Computed values

At the r²SCAN level, Sr3MgGeN4 (Pnna) shows an electric field gradient (EFG) V_zz at magnesium nuclei of -1.89 ×10²¹ V/m², an asymmetry parameter of the electric field gradient at Mg of 0.35, a magnitude of e²qQ/h at the Mg site of 9.10 MHz, a highest nuclear quadrupole resonance frequency of magnesium of 2.67 MHz, an electric field gradient (EFG) V_zz at germanium nuclei of -3.67 ×10²¹ V/m² and an asymmetry parameter of the electric field gradient at Ge of 0.51. According to r2SCAN+rVV10, FeMo2Te4 (P1) has a 44 component of the elastic stiffness tensor in Voigt notation of 7.9 GPa, a 55 component of the elastic stiffness tensor in Voigt notation of 10.2 GPa, a 66 component of the elastic stiffness tensor in Voigt notation of 12.5 GPa, a 14 component of the elastic stiffness tensor in Voigt notation of 2.5 GPa, a 15 component of the elastic stiffness tensor in Voigt notation of -2.6 GPa and a 16 component of the elastic stiffness tensor in Voigt notation of 3.0 GPa.